DFT results

## niobium arsenide (NbAs) [No. 109]
PET-OMAD-S (machine-learned potential) results
unit cell volume: 137.6 Å³
number of atoms in the cell: 8
volume per atom: 17.20 Å³

## Au3TlI4 [No. 2]
r2SCAN+rVV10 results
unit cell volume (8 atoms): 270.4 Å³